Simulation summary

At the PBE level, NbNiCuAl [P4mm] shows a cell volume of 54.67 Å³ and a number of formula units Z of 1.